DFT results

amorphous Hf0.43La0.29Al0.28O0.79N0.62; r²SCAN with HSE06's shift (remark: a learned potential made the glass); calculated Tauc-plot optical bandgap 3.68 eV; index of refraction (n) for 633 nm light 2.240
amorphous Zr0.63Si0.22Hf0.15O1.69N0.21; r²SCAN with HSE06's shift (remark: a learned potential made the glass); calculated Tauc-plot optical bandgap 4.259 eV; index of refraction (n) for 633 nm light 2.121
amorphous ZrO2-Y2O3-HfO2-SiO2 (molar ratio 51.2:16.3:17.4:15.1); r²SCAN with HSE06's shift (remark: a learned potential made the glass); calculated Tauc-plot optical bandgap 5.482 eV; index of refraction (n) for 633 nm light 2.025
amorphous Al2O3-SrO (molar ratio 53.8:46.2); r²SCAN with HSE06's shift (remark: a learned potential made the glass); calculated Tauc-plot optical bandgap 5.295 eV; index of refraction (n) for 633 nm light 1.681
amorphous Hf0.49Al0.29Zr0.22O0.83N0.68; r²SCAN with HSE06's shift (remark: a learned potential made the glass); calculated Tauc-plot optical bandgap 3.368 eV; index of refraction (n) for 633 nm light 2.353
amorphous Ta2O5-SiO2-Nb2O5-TeO2 (molar ratio 15.9:13.4:6.1:64.6); r²SCAN with HSE06's shift (remark: a learned potential made the glass); calculated Tauc-plot optical bandgap 3.803 eV; index of refraction (n) for 633 nm light 2.097
amorphous Al2O3-P2O5-SiO2 (molar ratio 64.2:24.5:11.3); r²SCAN with HSE06's shift (remark: a learned potential made the glass); calculated Tauc-plot optical bandgap 6.493 eV; index of refraction (n) for 633 nm light 1.592
amorphous Al0.54Si0.46O1.39N0.23; r²SCAN with HSE06's shift (remark: a learned potential made the glass); calculated Tauc-plot optical bandgap 5.683 eV; index of refraction (n) for 633 nm light 1.645
amorphous Hf0.88Zr0.12O2; r²SCAN with HSE06's shift (remark: a learned potential made the glass); calculated Tauc-plot optical bandgap 5.306 eV; index of refraction (n) for 633 nm light 2.121
amorphous Hf76Ta10Ti8Nb6 oxide; r²SCAN with HSE06's shift (remark: a learned potential made the glass); calculated Tauc-plot optical bandgap 4.416 eV; index of refraction (n) for 633 nm light 2.119
amorphous Ge35Te35Se30; r²SCAN with HSE06's shift (remark: a learned potential made the glass; this method failed a lab check: Tauc gap, between like materials); calculated Tauc-plot optical bandgap 0.818 eV
amorphous HfO2-ZrO2-BaO (molar ratio 72:17:11); r²SCAN with HSE06's shift (remark: a learned potential made the glass); calculated Tauc-plot optical bandgap 5.38 eV; index of refraction (n) for 633 nm light 2.051
amorphous Si0.55Sr0.38Al0.07O0.66N0.61; r²SCAN with HSE06's shift (remark: a learned potential made the glass); calculated Tauc-plot optical bandgap 4.558 eV; index of refraction (n) for 633 nm light 1.822
amorphous As31Sb22Ge12Te35; r²SCAN with HSE06's shift (remark: a learned potential made the glass; this method failed a lab check: Tauc gap, between like materials); calculated Tauc-plot optical bandgap 0.544 eV
amorphous Se51Sb49; r²SCAN with HSE06's shift (remark: a learned potential made the glass; this method failed a lab check: Tauc gap, between like materials); calculated Tauc-plot optical bandgap 0.923 eV
amorphous Se49As38Ge13; r²SCAN with HSE06's shift (remark: a learned potential made the glass; this method failed a lab check: Tauc gap, between like materials); calculated Tauc-plot optical bandgap 1.394 eV